DFT results

Within r2SCAN, Nb3Bi (Pm-3n) is found to have a heat of formation of -0.05 eV atom⁻¹.